Calculations on LiCo3Fe3Ge4 (R3m) with PET-OMat-S (machine-learned potential) yield a volume of the unit cell (hexagonal axes) of 415.5 Å³ and a number of atoms in the cell of 33.